First-principles data

When LaSeS (space group P21/c) is calculated with G0W0@HSE06 with spin-orbit coupling, the E_inv (G0W0, negative for inverted bands) is 2.11 eV and the G₀W₀ margin of the topological class is 2.11 eV.
We ran r2SCAN + SOC on ordered BeSnAs0.5P1.5 (space group C2) (remark: The undoped crystal's own electrons and holes change the coefficient by 10 μV/K or more up to 10¹⁸ per cm³ at 900 K, and the second set's often at heavier doping and lower temperature too. Those values hang on the gap, and on giving electrons and holes the same relaxation time. r2SCAN usually makes a gap too narrow. HSE06 gives these bands a gap of 1.44 eV) and found that its S (undoped, τ ∝ 1/DOS, 600 K) is 262 μV K⁻¹ and its S (undoped, τ ∝ 1/DOS, 900 K) is 117 μV K⁻¹.
When ordered In0.75Ga0.25P0.25Sb0.75 (space group Pm) is calculated with r2SCAN+D3(BJ), the calculated band gap Eg is 0.00 eV.
We ran SevenNet-l3i5 (machine-learned potential) on Ni7Si (space group Fm-3m) (remark: without LO-TO splitting) and found that its highest optical phonon frequency at Γ is 310 cm-1.
We ran r2SCAN+rVV10 with HSE06 band edges on the Si_Se defect in SiSe2 (space group I4/mcm) (in the growth limit that most favours this defect) (remark: further charges may be stable) and found that its defect formation energy ΔHD,q (q = 0, EF = EV) is 2.55 eV, its defect formation energy ΔHD,q (q = -1, EF = EV) is 4.13 eV and its defect formation energy ΔHD,q (q = -2, EF = EV) is 7.42 eV.
We ran r2SCAN+rVV10 on SnPd2BaSe4 (space group I-42m) and found that its minimum Pd–Se interatomic distance is 2.55 angstrom, its minimum Sn–Se interatomic distance is 2.60 angstrom and its minimum Ba–Se interatomic distance is 3.30 angstrom.
When the C_O defect in ZnO (space group P63mc) (Wyck. 2b, frac. coords. 1/3 2/3 0.96) is calculated with r2SCAN with HSE06 band edges, the transition level ε(+1/0) measured from the VBM is 1.32 eV, the transition level ε(+1/0) measured down from the CBM is 1.12 eV, the transition level ε(0/-1) measured from the VBM is 2.21 eV and the transition level ε(0/-1) measured down from the CBM is 0.23 eV.
When Lu3Cu3Ga8 (space group Immm) is calculated with r2SCAN, the ωp is 3.18 eV, the root-mean-square Fermi velocity is 4.62 ×10⁵ m/s, the figure of merit ρ0λ is 26.0 ×10⁻¹⁶ Ω m², the lowest plasma frequency ωp is 3.06 eV, the plasma frequency along the direction where it is highest is 3.39 eV and the ρ × λ (best axis) is 22.6 ×10⁻¹⁶ Ω m².